Crystal; Space group; Functional; Result
Pd5In3; Pbam; r2SCAN; unit cell volume (16 atoms) 267.5 Å³
Hf3O; R-3c; PBEsol; "unit cell volume (hexagonal axes) 399.7 Å³; number of atoms in the cell 24"
Ca2SiS4; Fddd; HSE06; "unit cell volume 1359 Å³; number of atoms in the cell 56"
Fe2GaB2; Cmmm; MACE-MPA-0 (machine-learned potential); "unit cell volume (Z = 2) 89.81 Å³; volume per atom 8.981 Å³"
Ag3CuS2; I4_1/a; r2SCAN; unit cell volume (48 atoms) 922.6 Å³
Mn4Fe3Ni; Fmm2; PBEsol; "unit cell volume 323.0 Å³; number of formula units Z 4"
CoNiSi4; R-3m; LDA; "unit cell volume (hexagonal axes) 221.9 Å³; number of formula units Z 3"
ordered Ga0.5Al1.5NAs; Cm; r²SCAN+D3(BJ); "unit cell volume (16 atoms) 247.8 Å³; volume per atom 15.49 Å³"
YScZn6; P4/mmm; r2SCAN; unit cell volume (Z = 1) 133.4 Å³
Mg2S2Cl3; P-1; r2SCAN; "unit cell volume 746.5 Å³; number of formula units Z 4"
Zr3Pd5; P4/mmm; PBEsol; "unit cell volume 137.0 Å³; number of formula units Z 1"
tetragonal CrB; I41/amd; r2SCAN; unit cell volume (Z = 8) 131.7 Å³